Calculated properties

| Compound | Space group | Functional | Result |
|---|---|---|---|
| film of Hf$_5$Te$_4$(110) [I4/m] on sodium oxide (110) [Fm-3m] | - | r2SCAN+rVV10 | shortest distance across 1.96 Å; interface dipole 2.09 eV |
| Sr2CaO3 | P-3m1 | DFT-r2SCAN | nearest neighbours (Ca–O) 2.46 Å; nearest neighbours (Sr–O) 2.55 Å |
| intermetallic U$_2$Co$_3$Be | P6$_3$/mmc | DFT-PBEsol | magnetic moment 0.00 μB per atom |
| full-Heusler AlTaFe$_2$ | - | DFT-r2SCAN | volume 12.6 Å³ per atom |